First-principles data

crystal  symmetry  case  method  result
LiCuBeSnS4  I-4  S vacancy  the study of a defect in DD-RSH-CAM (with r2SCAN's lattice and size correction)  defect's donor level by DD-RSH-CAM, below the conduction-band bottom 2.41 eV; defect's acceptor level by DD-RSH-CAM, above the valence-band top 2.95 eV; distance of the anion vacancy's deepest level from a band edge, by DD-RSH-CAM 0.87 eV
Cd3 Hg2 Se5  R3m  -1% biaxial strain in the (10-10) plane  DFT (PBEsol)  lowest optical phonon at the zone centre (negative if imaginary) 17.35 cm⁻¹
TlInGaI3  P21/m  start: r²SCAN  GW (G0W0 from r2SCAN)  theoretical band gap 2.62 eV
F7 Hg2 K1  Cmmm  -  r2SCAN meta-GGA  resistivity times mean free path along worst axis 141 ×10⁻¹⁶ Ω m²; spin polarisation of current -34 %